Simulation summary

1. gold iron vanadium oxide AuFeV2O7 (C2, no. 5): DFT-PBE unit cell volume 293.4 Å³, number of atoms in the cell 22
2. iron thorium ruthenium telluride FeTh8Ru7Te8 (F-43m, no. 216): r²SCAN+rVV10 unit cell volume (96 atoms) 2336 Å³
3. V6Mn4CoPd (I4/mmm): PET-OMat-S (machine-learned potential) unit cell volume 297.5 Å³, number of atoms in the cell 24, volume per atom 12.39 Å³
4. La-Ag-Al compound LaAg3Al2 (Cmmm, no. 65): HISS+SOC unit cell volume (12 atoms) 244.0 Å³, volume per atom 20.34 Å³
5. In4Al2P5Sb (Cm, no. 8): GFN1-xTB (tight binding) unit cell volume 601.3 Å³, number of atoms in the cell 24
6. Al4SiAs2S (I-42m, no. 121): HSE06+D3 unit cell volume 344.5 Å³, number of atoms in the cell 16
7. BaSr3Cl4F4 (I4mm, no. 107): DFT-r2SCAN unit cell volume 548.2 Å³, number of atoms in the cell 24
8. Sr-Mg-In compound SrMg6In2 (P4/mmm, no. 123): MS-B86bl unit cell volume (Z = 1) 239.0 Å³
9. zirconium magnesium silicide ZrMgSi (P-6m2, no. 187): AM05 (remark: doubtful: it relaxed to a cell whose proportions differ from the given one's by over 8%) unit cell volume 53.86 Å³, number of formula units Z 1
10. GeCuPF (P4/mmm, no. 123): PET-MAD-S 1.6 (machine-learned potential) unit cell volume (4 atoms) 59.48 Å³, volume per atom 14.87 Å³
11. ZrTiPSe2 (P2/m, no. 10): HSE06+D3(BJ) unit cell volume 192.9 Å³, number of formula units Z 2
12. HeLu12N6 (P-6m2, no. 187): DFT-r2SCAN unit cell volume 335.2 Å³, number of atoms in the cell 19